DFT results

Q: What does DFT-HSE06 give for Nb4Mn6MgO18 (space group P3, no. 143)?
A: The computed direct band gap is 1.36 eV.

Task: estimate the DFT-HSE06 result for Ga3Y2La3O12 (space group Ia-3d, no. 230).
Answer: computed direct band gap 4.79 eV and computed band gap with SOC 4.78 eV

Task: estimate the DFT-HSE06 result for ordered Ga0.5Al0.5CrO3 (space group R3, no. 146).
Answer: computed direct band gap 4.60 eV

Task: estimate the DFT-HSE06 result for AuAgO2 (space group P21/c, no. 14).
Answer: computed direct band gap 2.10 eV

Task: estimate the DFT-HSE06 result for AgGd2KS4 (space group Cmcm, no. 63).
Answer: computed direct band gap 2.34 eV

Q: What does DFT-HSE06 give for EuPbBr4 (space group R-3m, no. 166)?
A: The computed direct band gap is 1.83 eV.

Task: estimate the DFT-r2SCAN result for SnRb2O3 (space group Cmcm, no. 63).
Answer: computed direct band gap 2.97 eV and computed band gap with SOC 2.97 eV

Q: What does DFT-HSE06 give for K2CaUS4 (space group P2/m)?
A: The computed direct band gap is 2.55 eV.

Q: What does DFT-HSE06 give for ordered Rb0.5K0.5Br (space group R-3m, no. 166)?
A: The computed direct band gap is 5.59 eV, the computed band gap with SOC is 5.41 eV and the computed lowest direct bandgap including spin-orbit interaction is 5.41 eV.

Q: What does r²SCAN0 give for ZrSeS (space group P3m1, no. 156) (r2SCAN+rVV10 optimized structure)?
A: The computed direct band gap is 2.93 eV.

Task: estimate the DFT-HSE06 result for Tl2GeO3 (space group P63/m).
Answer: computed direct band gap 3.40 eV

Q: What does DFT-HSE06 give for Pd3Nb2Se8 (space group Pbam, no. 55)?
A: The computed direct band gap is 1.08 eV and the computed band gap with SOC is 1.01 eV.

Task: estimate the r²SCAN+rVV10 result for HgBaK2Sb2 (space group Pmc21, no. 26).
Answer: computed direct band gap 0.14 eV and computed band gap with SOC 0.00 eV

Task: estimate the DFT-HSE06 result for HfGe2O6 (space group C2/c, no. 15).
Answer: computed direct band gap 6.00 eV, computed band gap with SOC 5.99 eV, D_calc 5.48 g/cm^3 and E_hull (compound itself excluded from the hull) 25 meV per atom

Q: What does DFT-HSE06 give for Pb2TlBr5 (space group I4/mcm, no. 140)?
A: The computed direct band gap is 3.77 eV.

Task: estimate the DFT-HSE06 result for VAlInF6 (space group P312, no. 149).
Answer: computed direct band gap 3.30 eV